| Compound | Method | Result |
|---|---|---|
| YSi<sub>2</sub>(001) [I4<sub>1</sub>/amd] grown on HfO<sub>2</sub>(100) [P4<sub>2</sub>/nmc], lattice match 2 | r2SCAN+rVV10 | closest atomic contact across the interface 1.67 Å; interface dipole (ID) 1.82 eV |
| NiS(11-20) [R3m] grown on BaSnO<sub>3</sub>(100) [Pm-3m] | r2SCAN+rVV10 | closest atomic contact across the interface 2.06 Å; interface dipole (ID) 0.51 eV |
| Fe<sub>3</sub>Al(111) [Fm-3m] grown on Ge<sub>2</sub>As<sub>2</sub>Te<sub>5</sub>(0001) [P-3m1] | r2SCAN+rVV10 | closest atomic contact across the interface 2.51 Å; interface dipole (ID) -0.531 eV |
| W<sub>2</sub>C(101) [Pbcn] grown on YSF(0001) [P6<sub>3</sub>/mmc] | r2SCAN+rVV10 | closest atomic contact across the interface 2.02 Å; interface dipole (ID) -0.33 eV |
| NbC(100) [Fm-3m] grown on B<sub>4</sub>C(010) [Cm] | r2SCAN+rVV10 | closest atomic contact across the interface 1.57 Å |
| I41md TaAs(101) on P21/m V2O5(001) | r2SCAN+rVV10 | closest atomic contact across the interface 1.99 Å; interface dipole (ID) -2.75 eV |
| VH<sub>2</sub>(110) [Fm-3m] grown on YPtSb(110) [F-43m] | r2SCAN+rVV10 | closest atomic contact across the interface 2.11 Å; interface dipole (ID) 0.160 eV |
| AuZn(111) [Pm-3m] grown on BN(0001) [P6<sub>3</sub>/mmc] | r2SCAN+rVV10 | closest atomic contact across the interface 3.04 Å; interface dipole (ID) 0.92 eV |